First-principles data

ZnSO4 [F-43m] | r2SCAN+rVV10 | cell volume (Z = 4) 469.9 Å³ | volume per atom 19.58 Å³
iron aluminum germanide Fe4AlGe [C2/m] | DFT (r2SCAN) | conventional cell volume (Z = 2) 148.9 Å³
LaLiBi2 intermetallic [P4/nmm] | r2SCAN+SOC | volume of the unit cell (8 atoms) 229.4 Å³ | volume per atom 28.67 Å³
InAlN2 [C2] | PET-OMat-S (machine-learned potential) | unit cell volume 303.7 Å³ | number of atoms in the cell 24
manganese sulfide MnS [Fm-3m] | DFT-PBE (remark: not the ground state) | volume of the unit cell 136.6 Å³ | number of formula units Z 4
CsAg2Bi intermetallic [Pmmn] | DFT-PBEsol | conventional cell volume 265.6 Å³ | number of atoms in the cell 8 | volume per atom 33.19 Å³
BAs2O4F [P1] | DFT-PBE | conventional cell volume 148.1 Å³ | number of atoms in the cell 8
hcp Fe | EAM (force field) | unit cell volume (2 atoms) 24.65 Å³
Cd2AsCl [P3m1] | DFT-PBEsol | unit cell volume 115.0 Å³ | number of atoms in the cell 4
In5GaAlP7 [R3m] | PET-MAD-S 1.6 (machine-learned potential) | volume of the unit cell (hexagonal axes) 1015 Å³ | number of formula units Z 3
magnesium scandium carbide MgSc2C [R-3m] | vdW-DF | unit-cell volume (hexagonal axes, Z = 3) 237.2 Å³
SnGeTe2 [R-3m] | PET-OMat-S (machine-learned potential) | unit cell volume (hexagonal axes) 358.4 Å³ | number of atoms in the cell 12 | volume per atom 29.87 Å³
BaMnSb2 [I4/mmm] | PET-OMat-S (machine-learned potential) (remark: not the ground state) | unit cell volume 488.8 Å³ | number of formula units Z 4
HfAu2Ga intermetallic [P4/mmm] | r2SCAN+SOC | unit cell volume (Z = 1) 71.80 Å³ | volume per atom 17.95 Å³
PrFeO3 [I4/mmm] | DFT (r2SCAN) | unit cell volume (Z = 8) 476.8 Å³
Au2ZrAl intermetallic [Fm-3m] | DFT (r2SCAN) | unit-cell volume (16 atoms) 288.5 Å³
praseodymium nickel germanide PrNi3Ge2 [P6/mmm] | DFT (r2SCAN) | conventional cell volume 92.94 Å³ | number of formula units Z 1
sodium rhodium fluoride NaRhF6 [R-3] | DFT-PBEsol | conventional cell volume (hexagonal axes) 368.4 Å³ | number of atoms in the cell 24
mercury iron oxide HgFe2O4 [Fd-3m] | r2SCAN+rVV10 | volume of the conventional unit cell (Z = 8) 671.4 Å³
BaTaO3 [Pm-3m] | PET-OMAD-S (machine-learned potential) | unit cell volume (Z = 1) 67.65 Å³
zirconium sulfide ZrS2 [P63mc] | DFT (LDA) | unit cell volume 127.0 Å³ | number of formula units Z 2
gallium indium phosphide GaIn6P7 [R3m] | GFN1-xTB (tight binding) | unit cell volume (hexagonal axes, Z = 3) 1087 Å³
InGaAsP [Pmm2] | r2SCAN+rVV10 | conventional cell volume 95.64 Å³ | number of formula units Z 1
BaAg2Al intermetallic [R-3m] | DFT-PBEsol | cell volume (hexagonal axes, Z = 3) 310.8 Å³